DFT results

When Ca₂LaSbO₆ [No. 148] is calculated with r2SCAN meta-GGA, the mean Bader charge on calcium atoms is 1.60 e, the mean Bader charge on lanthanum atoms is 2.13 e, the mean Bader charge on antimony atoms is 3.04 e and the mean Bader charge on oxygen atoms is -1.39 e.
When BaCuZn₄ [No. 12] is calculated with r2SCAN meta-GGA, the mean Bader charge on barium atoms is 1.18 e, the mean Bader charge on copper atoms is -0.29 e and the mean Bader charge on zinc atoms is -0.22 e.
We ran r²SCAN+U on Ba₂CuPtO₆ [No. 164] and found that its mean Bader charge on barium atoms is 1.65 e, its mean Bader charge on copper atoms is 1.30 e, its mean Bader charge on platinum atoms is 1.64 e and its mean Bader charge on oxygen atoms is -1.04 e.
When Ba₅V₅O₁₄ [No. 12] is calculated with r²SCAN+U, the mean Bader charge on barium atoms is 1.59 e, the mean Bader charge on vanadium atoms is 1.96 e and the mean Bader charge on oxygen atoms is -1.27 e.
We ran r2SCAN meta-GGA on Tm6Zn23 [Fm-3m] and found that its mean Bader charge on thulium atoms is 1.38 e and its mean Bader charge on zinc atoms is -0.35 e.
When Heusler Co₂VAl is calculated with r2SCAN meta-GGA, the mean Bader charge on cobalt atoms is -1.45 e, the mean Bader charge on vanadium atoms is 1.03 e and the mean Bader charge on aluminum atoms is 1.87 e.
We ran r2SCAN meta-GGA on Zr₈Si [No. 139] and found that its mean Bader charge on zirconium atoms is 0.23 e and its mean Bader charge on silicon atoms is -1.81 e.
We ran r2SCAN meta-GGA on RbIn₃Cr₂O₈(OH)₆ [No. 166] and found that its mean Bader charge on rubidium atoms is 0.89 e, its mean Bader charge on indium atoms is 2.06 e, its mean Bader charge on chromium atoms is 2.20 e, its mean Bader charge on oxygen atoms is -1.08 e and its mean Bader charge on hydrogen atoms is 0.61 e.